We ran r²SCAN+rVV10 on triclinic C$_7$H$_6$O$_4$ [P$\bar{1}$] and found that its ΔE$_{hull}$ is 173 meV/atom, its cohesive energy is 5.18 eV/atom and its mass per unit volume is 1.68 g/cm^3.

When tetragonal La$_2$MgIr$_4$Ge$_3$ [P$\bar{4}$m2] is calculated with r²SCAN, the λ at the reflectance dip is 620 nm and the dip reflectivity R$_{dip}$ is 45 %.

We ran r²SCAN+U+rVV10 on hexagonal RbMnBr$_3$ [P6$_3$cm] and found that its in-plane (ab) hole effective mass is 5.7 m_0 and its hole effective mass along c is 18 m_0.

We ran revPBE+D3 on Ni2NbSn [Fm-3m] and found that its enthalpy of formation is -0.26 eV/atom.

When monoclinic Tl$_2$YScTe$_4$ [P2/m] is calculated with r²SCAN+rVV10, the effective mass of holes along c* is 0.14 m_0, the effective mass of holes in the a direction is 0.27 m_0 and the effective hole mass parallel to b is 0.27 m_0.

When carbon substituting for oxygen in orthorhombic RbTiO(PO$_4$) [Pna2$_1$] (Wyckoff 4a (0.11, 0.81, 0.53), at the chemical potential limit that most favors the defect) is calculated with r²SCAN with HSE06 band edges, the E$_f$(q = +4, E$_F$ = E$_{VBM}$) is -8.15 eV, the E$_f$(q = +2, E$_F$ = E$_{VBM}$) is -2.35 eV and the E$_f$(q = +1, E$_F$ = E$_{VBM}$) is 0.54 eV.

We ran r²SCAN on a self-trapped hole (STH) in tetragonal MgAs$_4$ [P4$_1$2$_1$2] (remark: no self-trapped carrier was found) and found that its E$_{ST}$ is 0.00 eV.

We ran PET-OMAD-S (machine-learned potential) on rhombohedral Cd$_2$Mg$_2$SeTe$_3$ [R3m] and found that its volume is 32.2 Å3/atom.